DFT results

| formula | symmetry | case | functional | E_ads(O) from HSE06 [eV] | E_ads(S) from HSE06 [eV] | ΔΔE_ads(O − S) from HSE06 hybrid DFT [eV] |
|---|---|---|---|---|---|---|
| ordered Hg0.25Zn0.75Te | I-42m, no. 121 | (102) face | the study of adsorption in HSE06 (starting from r2SCAN+rVV10's structures) | 2.00 | 0.72 | 1.28 |